DFT results

ZnInGaSe2S2 (C2, #5) / r2SCAN / isochoric heat capacity (50 K) 53.9 J/(mol K) / isochoric heat capacity (100 K) 104.3 J/(mol K) / isochoric heat capacity (200 K) 148.4 J/(mol K) / isochoric heat capacity (298 K) 161.7 J/(mol K) / isochoric heat capacity (600 K) 171.5 J/(mol K) / isochoric heat capacity (1000 K) 173.6 J/(mol K)
fluorite-type niobium dihydride (NbH2) (Fm-3m, #225) / r2SCAN / isochoric heat capacity (50 K) 6.6 J/(mol K) / isochoric heat capacity (100 K) 16.5 J/(mol K) / isochoric heat capacity (200 K) 23.1 J/(mol K) / isochoric heat capacity (298 K) 28.5 J/(mol K) / isochoric heat capacity (600 K) 49.8 J/(mol K) / isochoric heat capacity (1000 K) 63.3 J/(mol K)
ZnGaON (Pmc2_1, #26) / r2SCAN / isochoric heat capacity (50 K) 11.6 J/(mol K) / isochoric heat capacity (100 K) 32.0 J/(mol K) / isochoric heat capacity (200 K) 59.6 J/(mol K) / isochoric heat capacity (298 K) 75.6 J/(mol K) / isochoric heat capacity (600 K) 92.0 J/(mol K) / isochoric heat capacity (1000 K) 96.8 J/(mol K)
BaTb2PdO5 (P4/mbm, #127) / r2SCAN / isochoric heat capacity (50 K) 43.2 J/(mol K) / isochoric heat capacity (100 K) 100.8 J/(mol K) / isochoric heat capacity (200 K) 161.1 J/(mol K) / isochoric heat capacity (298 K) 187.2 J/(mol K) / isochoric heat capacity (600 K) 213.3 J/(mol K) / isochoric heat capacity (1000 K) 220.5 J/(mol K)
Ba3GeS5 (Pnma, #62) / r2SCAN+rVV10 / isochoric heat capacity (50 K) 81.9 J/(mol K) / isochoric heat capacity (100 K) 146.7 J/(mol K) / isochoric heat capacity (200 K) 193.5 J/(mol K) / isochoric heat capacity (298 K) 208.8 J/(mol K) / isochoric heat capacity (600 K) 220.5 J/(mol K) / isochoric heat capacity (1000 K) 223.2 J/(mol K)
BaSrAgSb (F-43m) / r2SCAN+rVV10 / isochoric heat capacity (50 K) 66.8 J/(mol K) / isochoric heat capacity (100 K) 89.2 J/(mol K) / isochoric heat capacity (200 K) 96.8 J/(mol K) / isochoric heat capacity (298 K) 98.4 J/(mol K) / isochoric heat capacity (600 K) 99.6 J/(mol K) / isochoric heat capacity (1000 K) 99.6 J/(mol K)
silver(II) fluorosulfate (AgS2O6F2) (P2_1/c, #14) / r2SCAN / isochoric heat capacity (50 K) 62 J/(mol K) / isochoric heat capacity (100 K) 101 J/(mol K) / isochoric heat capacity (200 K) 150 J/(mol K) / isochoric heat capacity (298 K) 184 J/(mol K) / isochoric heat capacity (600 K) 236 J/(mol K) / isochoric heat capacity (1000 K) 258 J/(mol K)
MgCr2Te4 (Fd-3m, #227) / r2SCAN+rVV10 / isochoric heat capacity (50 K) 60.2 J/(mol K) / isochoric heat capacity (100 K) 116.2 J/(mol K) / isochoric heat capacity (200 K) 154.7 J/(mol K) / isochoric heat capacity (298 K) 165.2 J/(mol K) / isochoric heat capacity (600 K) 172.2 J/(mol K) / isochoric heat capacity (1000 K) 173.6 J/(mol K)